With r2SCAN, we obtain for LaSc3Al4O12 [Im-3m, #229] a volume of the conventional unit cell of 390.7 Å³, a number of formula units Z of 2 and a volume per atom of 9.768 Å³.
With SevenNet-l3i5+D3(BJ) (machine-learned potential), we obtain for 3C-SiC [F-43m, #216] a volume of the conventional unit cell (8 atoms) of 82.13 Å³.
With r2SCAN+rVV10, we obtain for (NH4)3Si4H8Cl3 [P2, #3] a volume of the conventional unit cell (60 atoms) of 661.2 Å³ and a volume per atom of 11.02 Å³.
With HSE06, we obtain for Na2SO3 [P-3, #147] a volume of the conventional unit cell (Z = 2) of 159.5 Å³.
Calculations on SbS [P-3m1, #164] with rev-vdW-DF2 yield a volume of the conventional unit cell (12 atoms) of 304.4 Å³ and a volume per atom of 25.36 Å³.
Calculations on YZrPd2 [Pmmn, #59] with r2SCAN yield a volume of the conventional unit cell of 165.1 Å³ and a number of formula units Z of 2.
With r2SCAN+rVV10, we obtain for C20H56Br [C2] a volume of the conventional unit cell of 1542 Å³, a number of atoms in the cell of 154 and a volume per atom of 10.01 Å³.
Calculations on Zr4LiAg [P4/mmm, #123] with HSE06 yield a volume of the conventional unit cell (6 atoms) of 129.3 Å³.
With r2SCAN, we obtain for V12Ge3Sb [Pmmm, #47] a volume of the conventional unit cell of 218.6 Å³, a number of formula units Z of 1 and a volume per atom of 13.66 Å³.
Calculations on CaLa3Pd2Si2 [P1, #1] with SevenNet-l3i5 (machine-learned potential) yield a volume of the conventional unit cell of 410.1 Å³ and a number of formula units Z of 2.
With PBEsol, we obtain for ordered In0.25Ga0.75P0.5Sb0.5 [Cm, #8] a volume of the conventional unit cell (16 atoms) of 409.5 Å³ and a volume per atom of 25.59 Å³.
With PET-OMAD-S (machine-learned potential), we obtain for TaB [Cmcm, #63] a volume of the conventional unit cell (Z = 4) of 88.92 Å³ and a volume per atom of 11.11 Å³.
Calculations on TaVCrRu [P4mm, #99] with r2SCAN yield a volume of the conventional unit cell (4 atoms) of 55.87 Å³.
Calculations on Li2CrO2 [P-3m1] with HSE06 (remark: not the ground state) yield a volume of the conventional unit cell of 63.52 Å³ and a number of formula units Z of 1.
Calculations on RbSiH3 [P21/m] with r2SCAN+D3(BJ) yield a volume of the conventional unit cell of 176.1 Å³, a number of atoms in the cell of 10 and a volume per atom of 17.61 Å³.
With optPBE-vdW, we obtain for CuPtSn8 [C222, #21] a volume of the conventional unit cell (Z = 2) of 505.7 Å³.
Calculations on SrGa2S4 [Cccm, #66] with r2SCAN yield a volume of the conventional unit cell (Z = 4) of 668.6 Å³.
Calculations on W3Mo [Pmm2, #25] with r2SCAN yield a volume of the conventional unit cell of 128.6 Å³ and a number of formula units Z of 2.
With r2SCAN+rVV10, we obtain for AgBe2InTe4 [I-4] a volume of the conventional unit cell (16 atoms) of 435.7 Å³.
With PBEsol+D3(BJ), we obtain for KTlS2 [P-6m2, #187] a volume of the conventional unit cell (4 atoms) of 107.8 Å³ and a volume per atom of 26.94 Å³.
Calculations on Dy2Al3Ge4 [Cmce, #64] with r2SCAN yield a volume of the conventional unit cell of 687.6 Å³ and a number of formula units Z of 4.
With rSCAN, we obtain for wurtzite GaAs [P63mc] a volume of the conventional unit cell (Z = 2) of 91.66 Å³ and a volume per atom of 22.91 Å³.
Calculations on GeSn2S3Se3 [R3] with rVV10 yield a volume of the conventional unit cell (hexagonal axes, 27 atoms) of 652.9 Å³.
With r2SCAN+rVV10, we obtain for AgHfF7 [P21, #4] a volume of the conventional unit cell of 233.1 Å³ and a number of formula units Z of 2.